2H-SnS2 [P-3m1]
functional: r2SCAN+rVV10
E$_{f}$: -0.52 eV per atom
measured: formation enthalpy = -154 kJ/mol (298 K)

CsSrAsS$_{4}$ [P2$_{1}$/m]
functional: r2SCAN+rVV10
Sr quadrupolar coupling magnitude: 25.0 MHz
frequency of the uppermost Sr NQR line: 3.96 MHz
EFG V$_{zz}$ (As): 1.13 ×10²¹ V/m²
asymmetry parameter η of the As EFG tensor: 0.37
As quadrupolar coupling magnitude: 8.53 MHz
frequency of the uppermost As NQR line: 4.36 MHz

TbCuPb [P6$_{3}$mc]
functional: r2SCAN + spin-orbit coupling
remark: The undoped crystal's own electrons and holes change the coefficient by 10 μV/K or more up to 10²⁰ per cm³ at 300 K, up to 10²⁰ at 600 K and up to 10²¹ at 900 K, and the second set's often at heavier doping and lower temperature too. Those values, of which some even have their sign reversed, hang on the overlap, and on giving electrons and holes the same relaxation time. r2SCAN can close a real gap. In the DFT code and without spin-orbit coupling, HSE06 gives these bands no gap
n$_{i}$ at room temperature: 3.8e+20 per cm³
n$_{i}$ at 600 K: 4.1e+20 per cm³
n$_{i}$ at 900 K: 4.7e+20 per cm³

scheelite-type BaWO4 [I41/a], on the r2SCAN structure
functional: DD-r2SCANH with spin-orbit coupling
calculated smallest valence-to-conduction band separation at the same k-point: 7.92 eV

Mg$_{4}$IrPtAl$_{2}$ [P$\bar{6}$m2]
functional: DFT (PBEsol)
reflectance at 589 nm: 54.30 %
real refractive index (589 nm): 3.095
extinction coefficient k at 589 nm: 3.213
extinction coefficient k at 193 nm: 1.745

Pt3Cd [Pm-3m], +1.6% biaxial strain in the (001) plane, other dimensions held
functional: PET-MAD-S 1.6 (machine-learned potential)
softest optical mode frequency at q = 0 (negative if unstable): 95.16 cm-1

Rb3PdH5 [P4/mbm], interstitial H
functional: r2SCAN with HSE06 band edges
zero-phonon transition energy for hole capture by the q = -1 defect: 2.42 eV
Franck–Condon shift for hole capture at charge -1: 0.79 eV
average phonon energy for hole capture in charge state -1: 104 meV
classical hole capture barrier (q = -1): 0.83 eV
luminescence band maximum for radiative capture of a hole by the defect with charge -1: 1.63 eV
free-to-bound emission linewidth at room temperature (hole capture in charge state -1): 0.69 eV

half-Heusler TiNiSn
functional: r2SCANh
shear modulus (isotropic average): 79.8 GPa
isotropic Young's modulus: 202 GPa
polycrystalline Poisson's ratio ν: 0.265
elastic modulus C$_{11}$: 256 GPa
elastic modulus C$_{12}$: 86.2 GPa
elastic modulus C$_{13}$: 86.2 GPa
measured: shear modulus = 67.5 GPa (half-Heusler, isotropic polycrystal, printed as c44, RUS), Young's modulus = 171.6 GPa (half-Heusler, polycrystal, RUS), Poisson's ratio = 0.271 (half-Heusler, polycrystal, hot-pressed)

BaGa$_{2}$Cl$_{8}$ [P2/c]
functional: r2SCAN+rVV10
m$_{h}$* (∥ b): 4.2 m_e
hole effective mass m$_{h}$* at 7° from the (001) normal: 6.0 m_e
hole effective mass at 7 degrees from the crystallographic a direction: 20 m_e

Cr2N [P-31m], at 600 K
functional: r2SCAN meta-GGA
heat-carrier mean free path (median): 28 nm
median v$_{g}$ of heat-carrying phonons: 3.9 km/s
κ-weighted median phonon relaxation time: 7.4 ps

FeNi2Ir [P4/mmm]
functional: r2SCAN meta-GGA
stiffness matrix element C$_{11}$: 306 GPa
stiffness matrix element C$_{12}$: 217 GPa
stiffness matrix element C$_{13}$: 180 GPa
stiffness matrix element C$_{33}$: 342 GPa
stiffness matrix element C$_{44}$: 149 GPa
stiffness matrix element C$_{66}$: 181 GPa

In(110) on top of Cs$_{2}$P$_{3}$(111)
functional: r2SCAN+rVV10 with HSE06 band edges
remark: this method failed a lab check: a barrier's change between two metals on one substrate
Schottky barrier to the conduction band: 1.08 eV
Schottky barrier to the valence band: 0.309 eV